With PBEsol, harmonic, at constant volume, we obtain for CaGeSe2 (space group R-3m) a constant-volume heat capacity at 298 K (PBEsol, harmonic approximation) of 96.4 J/(mol K). Calculations on SrPd3Zn2 (space group P6/mmm) (at: L) with PBEsol, harmonic, at constant volume yield a constant-volume heat capacity at 298 K (PBEsol, harmonic approximation) of 143.4 J/(mol K). Calculations on La3B2N3 (space group P2/m) with PBEsol, harmonic, at constant volume yield a constant-volume heat capacity at 298 K (PBEsol, harmonic approximation) of 145.6 J/(mol K). Calculations on CaNiN (space group P4/mmm) with PBEsol, harmonic, at constant volume yield a constant-volume heat capacity at 298 K (PBEsol, harmonic approximation) of 60.3 J/(mol K). With PBEsol, harmonic, at constant volume, we obtain for BaAlGe (space group P6_3/mmc) a constant-volume heat capacity at 298 K (PBEsol, harmonic approximation) of 70.5 J/(mol K). Calculations on PbMgO3 (space group R3c) with PBEsol, harmonic, at constant volume yield a constant-volume heat capacity at 298 K (PBEsol, harmonic approximation) of 99.5 J/(mol K). Calculations on TmRuGe (space group Pnma) with PBEsol, harmonic, at constant volume yield a constant-volume heat capacity at 298 K (PBEsol, harmonic approximation) of 71.4 J/(mol K). With PBEsol, harmonic, at constant volume, we obtain for Li3IrAl2 (space group P-3m1) a constant-volume heat capacity at 298 K (PBEsol, harmonic approximation) of 127.2 J/(mol K). With PBEsol, harmonic, at constant volume, we obtain for HoN (space group Fm-3m) a constant-volume heat capacity at 298 K (PBEsol, harmonic approximation) of 42.0 J/(mol K). Calculations on HfAuGa (space group P63mc) (element: Au) with PBEsol, harmonic, at constant volume yield a constant-volume heat capacity at 298 K (PBEsol, harmonic approximation) of 72.0 J/(mol K). With PBEsol, harmonic, at constant volume, we obtain for YTcSi (space group P4/nmm) (element: Y) a constant-volume heat capacity at 298 K (PBEsol, harmonic approximation) of 68.1 J/(mol K). With PBEsol, harmonic, at constant volume, we obtain for UBN (space group Cmcm) a constant-volume heat capacity at 298 K (PBEsol, harmonic approximation) of 51.6 J/(mol K). With PBEsol, harmonic, at constant volume, we obtain for Ba4N2ClF (space group R-3m) a constant-volume heat capacity at 298 K (PBEsol, harmonic approximation) of 191.2 J/(mol K). Calculations on Pt2CuZn (space group P4/mmm) (element: Zn) with PBEsol, harmonic, at constant volume yield a constant-volume heat capacity at 298 K (PBEsol, harmonic approximation) of 95.6 J/(mol K). With PBEsol, harmonic, at constant volume, we obtain for TlScSe2 (space group R-3m) (element: Tl) a constant-volume heat capacity at 298 K (PBEsol, harmonic approximation) of 96.4 J/(mol K). Calculations on LiNdO2 (space group Pmmn) with PBEsol, harmonic, at constant volume yield a constant-volume heat capacity at 298 K (PBEsol, harmonic approximation) of 80.0 J/(mol K).